CaMgNH (space group I41md) | DFT (PBE) | unit-cell volume (Z = 4): 217.4 Å³ | volume per atom: 13.59 Å³
SrLu2ThO6 (space group Pmc21, No. 26) | DFT (r2SCAN) | unit-cell volume: 290.6 Å³ | number of atoms in the cell: 20 | volume per atom: 14.53 Å³
Li3CuMo2O8 (space group R-3m, No. 166) | DFT (r2SCAN) | unit cell volume (hexagonal axes): 452.3 Å³ | number of formula units Z: 3
LiScIrP (space group F-43m) | DFT (PBEsol) | unit cell volume: 219.0 Å³ | number of atoms in the cell: 16
Co7Pd3 (space group P3m1, No. 156) | DFT (PBE) | unit cell volume (10 atoms): 124.1 Å³
Sc2SbS (space group R-3m, No. 166) | DFT (r2SCAN) | unit cell volume (hexagonal axes, 12 atoms): 256.6 Å³ | volume per atom: 21.39 Å³
Sr4HgCdGe2 (space group R-3m, No. 166) | SevenNet-l3i5 (machine-learned potential) | unit-cell volume (hexagonal axes, 24 atoms): 731.1 Å³
KAsHf2O6 (space group Amm2) | DFT (r2SCAN) | unit cell volume (Z = 2): 275.0 Å³
Y2PdSn (space group Fm-3m, No. 225) | r²SCAN+rVV10 | unit cell volume (16 atoms): 381.9 Å³
AgAuCd2Ga2Te6 (space group P1, No. 1) | B3LYP | cell volume: 408.3 Å³ | number of atoms in the cell: 12
SrPtZn2 (space group Cmcm, No. 63) | DFT (r2SCAN) | cell volume V (16 atoms): 345.3 Å³
K2MgZrSe3S (space group P1, No. 1) | PET-OMat-S (machine-learned potential) | unit cell volume (16 atoms): 416.2 Å³